Calculated properties

[r²SCAN] BaSrMg4 (space group F-43m): shear modulus = 14.7 GPa, Young's modulus of elasticity = 36.9 GPa, ν = 0.25, crystal density = 2.72 g/cc, bulk modulus = 24.8 GPa, universal elastic anisotropy (AU) = 0.18
[r²SCAN] LaYAu4 (space group C2/m): shear modulus = 20.3 GPa, Young's modulus of elasticity = 55.5 GPa, ν = 0.37, crystal density = 12.4 g/cc, bulk modulus = 50.2 GPa, universal elastic anisotropy (AU) = 8.8
[r²SCAN] Nb2Ni5 (space group Ibam): shear modulus = 74 GPa, Young's modulus of elasticity = 201 GPa
[r²SCAN] ScTi4ZnB4N (space group Pmmm): shear modulus = 167 GPa, Young's modulus of elasticity = 390 GPa